Calculated properties

θ-TaN
functional: HSE06 + spin-orbit coupling
intrinsic Seebeck coefficient along the a axis at 300 K: -9 uV/K
intrinsic Seebeck coefficient along the a axis at 600 K: 18 uV/K
intrinsic Seebeck coefficient along the a axis at 900 K: 41 uV/K
intrinsic c-axis thermopower at 300 K: 24 uV/K
intrinsic c-axis thermopower at 600 K: 54 uV/K
intrinsic c-axis thermopower at 900 K: 72 uV/K

CaMg10Ag2 (Fmmm)
functional: r²SCAN
DOS(E_F): 0.54 per eV per atom

4H-SiC/Hf0.6Al0.4O1.8 interface
functional: r2SCAN with hybrid band edges
remark: a learned potential made the glass; this method failed a lab check: barrier for electrons
ΔE_c (Hf0.6Al0.4O1.8 relative to 4H-SiC): 1.15 eV

Al4Ir5Ge (P4/mmm, #123), +1% uniaxial strain parallel to [110]
functional: GGA-PBEsol
min. optical phonon freq. at Γ (imag. as negative): 30.20 1/cm

melilite-type CoBa2Ge2O7, (100) surface, terminated by a half layer of CoO, with O beneath, from the bulk band edges
functional: r2SCAN+U
conduction band minimum below the vacuum level: 2.32 eV

La6HfO12 (R-3)
functional: r²SCAN
saturation magnetization: 0.075 T
degree of spin polarisation at the Fermi energy: -99 %

AgScZrSe4 (Imma)
functional: r2SCAN+rVV10
ratio of bulk modulus to shear modulus: 3.60
longitudinal wave speed c_L: 4.17 km s⁻¹
shear wave velocity: 1.88 km s⁻¹
average sound speed v_avg: 2.12 km s⁻¹
T_D: 216 K
minimum lattice thermal conductivity: 0.52 W m⁻¹ K⁻¹

Fr2GeOS2 (C2/m, #12)
functional: r2SCAN+rVV10
shortest Ge–O distance: 1.84 Å
shortest Ge–S distance: 2.15 Å
shortest Fr–O distance: 3.44 Å
shortest Fr–S distance: 3.51 Å

GaZnHf2 (P4/mmm, #123)
functional: PET-MAD-S 1.6 (machine-learned potential)
remark: without LO-TO splitting
highest Γ-point phonon frequency: 199 1/cm

Sr2CaNi7B2 (R-3m)
functional: r²SCAN
bare plasma frequency ω_pl: 2.01 eV
root mean square (RMS) electron velocity on the Fermi surface: 3.34 ×10⁵ m/s
ρλ: 43.2 ×10⁻¹⁶ Ω m²
ω_p,min: 1.62 eV
highest plasma frequency ω_p in any direction: 2.63 eV
ρ_0λ along the best axis: 27.3 ×10⁻¹⁶ Ω m²

C4H2ON3ClF6 (P-1)
functional: r2SCAN+D4
magnetic moment per atom: 0.00 μB/atom

c-BN(100)/tetragonal SnF4(001) interface
functional: r2SCAN+rVV10
work of separation: 1.36 J/m^2
shortest interatomic distance across the interface: 1.31 Å
interface dipole potential step ΔV: -3.49 eV

PdNbGe (Pnma, #62)
functional: r²SCAN
bare conduction-electron plasma energy E_p: 2.74 eV
minimum Drude plasma frequency over polarization directions: 2.54 eV
first (lowest) plasmon energy: 18.91 eV
solar absorptance of an opaque sample: 46 %
daylight transmission at 10 nm thickness: 19 %
width of the hyperbolic region: 0.00 eV

ThPb5K3F17 (Pm, #6), element: F
functional: PET-MAD, harmonic, on a structure that the potential relaxed and DFT didn't
MLIP-predicted lowest ω_opt(Γ) (< 0 if imaginary): -25 1/cm
maximum phonon frequency at Γ from a machine-learned interatomic potential (no NAC): 455 1/cm
minimum phonon frequency over cell-doubling q-points with a machine-learned interatomic potential (negative values denote imaginary frequencies): -24 1/cm
largest imaginary phonon frequency from a machine-learning potential (given as negative, 0 if none): -25 1/cm

MoNdO4Br (P-1, #2), Mn_{Mo} defect, 2i, frac. coords. 0.23 0.82 0.13, growth conditions minimizing the defect's E_form
functional: r2SCAN with HSE06 band edges
formation energy ΔE_f with the Fermi level at the center of the bandgap: 3.42 eV

MoLaAsO (P4/nmm, #129)
functional: r²SCAN
G-modulus: 43.9 GPa
Young's modulus: 116 GPa
Poisson coefficient: 0.32
mass density: 7.20 g/cm^3
bulk modulus under hydrostatic loading: 105 GPa
elastic anisotropy index Aᵁ: 1.0

InZnPS (R3m, #160), Vac_{P} defect
functional: r2SCAN with HSE06 band edges
remark: further charges may be stable
trap level E_t − E_v (1+/0): 0.88 eV
trap depth E_c − E_t (1+/0): 0.81 eV
trap level E_t − E_v (0/1-): 1.31 eV
trap depth E_c − E_t (0/1-): 0.38 eV

2H-WSe2, Cl_{Se}–Mo_{W} pair
functional: HSE
trap level E_t − E_v (1+/0): 0.98 eV
trap depth E_c − E_t (1+/0): 0.47 eV

CdSiP2 (I-42d, #122), uniaxial ε_[110] = -2.4%, ε_⊥ = 0
functional: GLLB-SC
electron effective mass m*: 0.35 m_e

PCl3 (P63), at 1.5 GPa
functional: HSE06+D3
change in cell volume: -18.36 %

VBe2TlF8 (R-3, #148)
functional: r2SCAN+U
vanadium site moment: 1.55 μ_B

HoPS4 (I41/acd), at 300 K
functional: r²SCAN
100 × F_cubic/F_harmonic at classical thermal displacements: 16
percentage contribution of four-phonon processes to the scattering of heat-carrying phonons: 6
tunnelling contribution as a percentage of thermal conductivity: 20

Al4Hf2C5 (R-3m, #166), B_{i} defect
functional: GGA-PBEsol
binding energy of a single interstitial B atom: 1.02 eV
volume change on inserting one B atom: 0.2 Å3
net spin moment change of the simulation cell after inserting one boron atom: 0.00 μ_B

Nb3CuO8 (P-1, #2)
functional: GGA-PBEsol
G-modulus: 46 GPa
Young's modulus: 127 GPa

GaRu4Zr5 (P4/mmm, #123)
functional: r²SCAN
average Bader charge of Zr: 1.47 e
average Bader charge of Ru: -1.56 e
average Bader charge of Ga: -1.10 e

Ag3Y2 (I4/mmm, #139)
functional: r²SCAN
formation energy per atom: -0.30 eV atom⁻¹

Ta2Am2O7 (Fd-3m, #227)
functional: r²SCAN
oxygen 2p occupation number per atom: 4.8
E_F-referenced center of mass of the occupied O 2p partial DOS: -6.52 eV

amorphous Si64P18Ti18 oxide
functional: r²SCAN
remark: a learned potential made the glass
ε_s: 5.457

Sn2Co3CuS8 (Imm2, #44), T = 600 K
functional: r²SCAN
remark: metallic, and in good metals electrons carry most of the heat; the lattice part leaves out scattering by electrons, so may be too high
grain-interior phonon thermal conductivity parallel to a at 100 nm grain size: 2.1 W m⁻¹ K⁻¹
intragranular κ_lat along the b axis (grain size 100 nm): 2.2 W m⁻¹ K⁻¹
c-axis lattice thermal conductivity of a single 100 nm grain: 2.0 W m⁻¹ K⁻¹

SnCdCu2Te3S (Cm, #8)
functional: r2SCAN+rVV10
shortest Cu–S distance: 2.28 Å
shortest Sn–S distance: 2.49 Å
shortest Cd–S distance: 2.57 Å
shortest Cu–Te distance: 2.57 Å

RuMn2Ta3 (P4/mmm, #123)
functional: r²SCAN
bare conduction-electron plasma energy E_p: 4.03 eV
minimum Drude plasma frequency over polarization directions: 3.37 eV
first (lowest) plasmon energy: 17.02 eV
solar absorptance of an opaque sample: 45 %
daylight transmission at 10 nm thickness: 13 %
width of the hyperbolic region: 0.00 eV

AgCuSbO4 (Imma)
functional: r2SCAN + spin-orbit coupling
spin magnetization: 0.13 T